Calculations on Ba2CuO2F [No. 166] (+2% isotropic strain within the (0001) plane) with r²SCAN+D3(BJ)-ATM yield a static dielectric constant of 11.8. Calculations on BiAlTeO6 [No. 163] with r2SCAN yield an energy above hull of 0.0 meV/atom, a cohesive energy of 4.63 eV/atom, a density of 6.81 g/cm³ and a formation energy with spin-orbit coupling of -1.764 eV/atom. With r²SCAN shifted to the HSE06 gap, we obtain for KP2TeO8 [No. 147] a refractive index at 589 nm (across c) of 1.84 and a refractive index at 589 nm (along c) of 2.04. With r²SCAN with HSE06 band edges, we obtain for the Ge(111)/VSn2 interface (remark: this method failed its lab check) an electron barrier of 0.70 eV and a hole barrier of -0.04 eV.